DFT results

ZrIr [Pnma, No. 62] by DFT-PBEsol => cell volume V (Z = 4) 143.4 Å³, volume per atom 17.93 Å³
TaAs [P63/mmc] by DFT-r2SCAN => cell volume V (Z = 2) 69.12 Å³, volume per atom 17.28 Å³
HfTiS3Se [Pm] by rev-vdW-DF2 => cell volume V 126.7 Å³, number of formula units Z 1
Rb$_{2}$CoCl$_{2}$F$_{4}$ [I4/mmm, No. 139] by r²SCAN+U => cell volume V (Z = 2) 351.5 Å³, volume per atom 19.53 Å³
Na$_{2}$BaTa$_{2}$O$_{7}$ [I4/mmm, No. 139] by r²SCAN+rVV10 => cell volume V (Z = 2) 324.5 Å³
ScIn$_{2}$Ga$_{3}$N$_{6}$ [P31m, No. 157] by DFT-PBEsol => cell volume V 158.2 Å³, number of formula units Z 1
SnC [P3m1, No. 156] by DFT-PBEsol => cell volume V (Z = 5) 159.3 Å³
MoPt8 [I4/mmm] by DFT-r2SCAN => cell volume V (18 atoms) 274.5 Å³
LaBiGeN2O2 [P3m1] by DFT-PBEsol => cell volume V (7 atoms) 122.6 Å³
MgInBr3 [R-3] by r²SCAN+rVV10 => cell volume V (hexagonal axes) 945.3 Å³, number of atoms in the cell 30, volume per atom 31.51 Å³
θ-TaN by DFT-PBEsol => cell volume V (2 atoms) 21.26 Å³
MnFe3S4 [P-42m] by SevenNet-0 (machine-learned potential) => cell volume V (Z = 1) 138.6 Å³, volume per atom 17.32 Å³